Within HSE06, orthorhombic CaAuSb [Amm2] is found to have a cell volume of 158.6 Å³, a number of atoms in the cell of 6 and a volume per atom of 26.44 Å³.
Within r2SCAN, tetragonal CdZrN2 [I41/amd] is found to have a cell volume (Z = 4) of 208.0 Å³.